r2SCAN+rVV10 predicts that NiCs2Se4 (C2/m) has a volume of the unit cell (14 atoms) of 446.6 Å³ and a volume per atom of 31.90 Å³.
r2SCAN+SOC predicts that Pt4Au (C2/m) has a volume of the unit cell of 156.8 Å³ and a number of formula units Z of 2.
TM predicts that V (Fddd) has a volume of the unit cell of 107.8 Å³, a number of atoms in the cell of 8 and a volume per atom of 13.48 Å³.
PBE+D3(BJ) predicts that Te5Se (C2) has a volume of the unit cell of 369.3 Å³ and a number of formula units Z of 2.
r2SCAN meta-GGA predicts that Al4Sb3As (I-42m) has a volume of the unit cell of 443.0 Å³ and a number of formula units Z of 2.
vdW-DF2 gives nickelphosphide (Ni3P) a volume of the unit cell (Z = 8) of 383.0 Å³.
r2SCAN meta-GGA gives Zr5FeRh2 (Pbam) a volume of the unit cell of 308.0 Å³ and a number of formula units Z of 2.
GGA-PBEsol gives WP (Fm-3m) a volume of the unit cell (Z = 4) of 119.1 Å³.
r2SCAN+D3(BJ) gives GaSbSe (Pm) a volume of the unit cell (Z = 2) of 175.5 Å³ and a volume per atom of 29.26 Å³.
r2SCAN meta-GGA predicts that Mg5Pb3S8 (P3m1) has a volume of the unit cell (Z = 1) of 425.5 Å³ and a volume per atom of 26.60 Å³.
HSEsol gives SnCu2Tl2S4 (Ibam) a volume of the unit cell of 798.5 Å³ and a number of formula units Z of 4.
r2SCAN meta-GGA predicts that NiPdSi2 (Pmmn) has a volume of the unit cell (8 atoms) of 102.9 Å³.
PW91 predicts that ScInN2 (P4/mmm) has a volume of the unit cell of 48.88 Å³ and a number of formula units Z of 1.
HSEsol predicts that Ba2PtCuN (P4/mmm) has a volume of the unit cell of 122.0 Å³, a number of atoms in the cell of 5 and a volume per atom of 24.41 Å³.
GGA-PBE gives zinc-blende GaSb (F-43m) a volume of the unit cell (Z = 4) of 239.5 Å³ and a volume per atom of 29.94 Å³.
r2SCAN+D3(BJ) gives InB3N3P (Pmm2) a volume of the unit cell (Z = 1) of 98.97 Å³ and a volume per atom of 12.37 Å³.
GGA-PBEsol gives Sc6SiTe5 (C2/m) a volume of the unit cell of 571.7 Å³ and a number of formula units Z of 2.
r2SCAN meta-GGA gives InZr2 (P6_3/mmc) a volume of the unit cell of 134.2 Å³, a number of formula units Z of 2 and a volume per atom of 22.37 Å³.
HSE06 hybrid DFT predicts that CuAgRbCl3 (P2_1) has a volume of the unit cell (12 atoms) of 348.0 Å³.
MACE-MPA-0 (machine-learned potential) predicts that Pb3Te4 (C2/m) has a volume of the unit cell of 506.9 Å³ and a number of atoms in the cell of 14.
SevenNet-0 (machine-learned potential) predicts that GeHfO3 (I4/m) has a volume of the unit cell (40 atoms) of 677.1 Å³.
r2SCAN meta-GGA predicts that ZrRb2Cl4Br2 (I4/m) has a volume of the unit cell of 567.8 Å³ and a number of atoms in the cell of 18.
r2SCAN meta-GGA gives ZnCuAgCl4 (I-4) a volume of the unit cell (14 atoms) of 333.2 Å³.
r2SCAN meta-GGA gives Sr3In2SnGe (Imm2) a volume of the unit cell of 454.4 Å³, a number of formula units Z of 2 and a volume per atom of 32.45 Å³.